Calculated properties

Compound & Space group & System & Functional & Remark & Result \\
\hline
Sr2GeN2 & Cmce & - & r2SCAN with spin–orbit coupling & The undoped crystal's own electrons and holes change the coefficient by 10 μV/K or more up to 10²⁰ per cm³ at 300 K, up to 10²⁰ at 600 K and up to 10²⁰ at 900 K, and the second set's often at heavier doping and lower temperature too. Those values, of which some even have their sign reversed, hang on the overlap, and on giving electrons and holes the same relaxation time. r2SCAN can close a real gap. HSE06 gives these bands a gap of 0.01 eV & a-axis electrical conductivity per relaxation time σ/τ of the undoped material at room temperature 20 ×10¹⁸ per Ω m s; a-axis electrical conductivity per relaxation time σ/τ of the undoped material at 600 K 34 ×10¹⁸ per Ω m s; a-axis electrical conductivity per relaxation time σ/τ of the undoped material at 900 K 48 ×10¹⁸ per Ω m s; intrinsic electrical conductivity in the b direction divided by the relaxation time at room temperature 1.4 ×10¹⁸ per Ω m s; intrinsic electrical conductivity in the b direction divided by the relaxation time at 600 K 2.0 ×10¹⁸ per Ω m s; intrinsic electrical conductivity in the b direction divided by the relaxation time at 900 K 2.4 ×10¹⁸ per Ω m s \\
GeCSn6 & No. 35 & - & DFT (r2SCAN) & - & volume 30 Å³ per atom \\
SeICl & P1 & - & r2SCAN+D3(BJ) & - & calculated direct band gap 1.213 eV \\
LiNbSO6 & No. 146 & - & PBEsol+DMFT & - & largest lasting magnetic moment of any d shell in the paramagnetic regime 0.065 μB; instantaneous d-shell moment (maximum over sites) 1.418 μB \\
SrZnGe2 & No. 63 & - & DFT (r2SCAN) & - & principal EFG component Vzz at the Sr site -1.78 ×10²¹ V/m²; strontium electric field gradient (EFG) asymmetry parameter 0.45; magnitude of e²qQ/h at the Sr site 13.1 MHz; position of the highest-frequency peak in the strontium NQR spectrum 2.15 MHz; principal EFG component Vzz at the Zn site 1.87 ×10²¹ V/m²; zinc electric field gradient (EFG) asymmetry parameter 0.46 \\
Ti3SBr7 & No. 156 & - & r2SCAN+U+rVV10 & - & 300 K effective density of valence-band states NV 3e+20 cm⁻³; separation of the two highest valence bands in the VBM spin channel 0.02 eV; absolute VBM↑–VBM↓ separation 1.12 eV \\
Cd2Hg3Zn2Te7 & P1 & Au substituting for Hg (site 3 of 3), 1 in 6 & DFT-PBEsol & - & calculated ε(lowest unoccupied) − ε(highest occupied) 0.000 eV \\
Ni3Pt2Zn4 & No. 12 & - & DFT (r2SCAN) & - & real part of the relative permittivity at 633 nm -9.4; imaginary part of the dielectric constant at a wavelength of 633 nm 18 \\
Zr2CrPd9 & P4/mmm & - & DFT (r2SCAN) & - & per-atom electron population of the occupied Zr(4d) states 2.8; EF-referenced center of mass of the occupied Zr 4d partial DOS -3.22 eV; per-atom electron population of the occupied Cr(3d) states 4.8; EF-referenced center of mass of the occupied Cr 3d partial DOS -1.54 eV; per-atom electron population of the occupied Pd(4d) states 9.3; EF-referenced center of mass of the occupied Pd 4d partial DOS -3.04 eV \\
Zr2V3W & R-3m & - & r2SCAN+rVV10 & - & calculated energy gap 0.0 eV \\
C15H15ClO6 & P21 & - & r2SCAN+rVV10 shifted to the HSE06 gap & - & RI at 589 nm (along b) 1.60; n(589 nm) at 45° from c 1.68; n (λ = 589 nm, E at 42° to a) 1.77 \\
C10H10Br2CdN2S2 & No. 43 & - & r2SCAN+rVV10 & - & volume 13 Å³ per atom \\
In4SnC2Se & No. 187 & - & DFT (LDA) & - & volume 19 Å³ per atom \\
ScAlN2 & No. 26 & absolute temperature 600 K & DFT (r2SCAN) & - & upper cut-off frequency enclosing 50% of the integrated spectral thermal conductivity κ(ω) 139 1/cm; upper cut-off frequency enclosing 90% of the integrated spectral thermal conductivity κ(ω) 329 1/cm \\
MgBe2Al2N4 & P-3m1 & - & HSE06, of the electrons alone, at long wavelengths & - & n_max − n_min 0.070; optical index n 2.113 \\
Nb2V3Ir & No. 194 & - & DFT (r2SCAN) & - & niobium electric field gradient (EFG) asymmetry parameter 0.00; magnitude of e²qQ/h at the Nb site 1.12 MHz; position of the highest-frequency peak in the niobium NQR spectrum 0.186 MHz; vanadium electric field gradient (EFG) asymmetry parameter 1 \\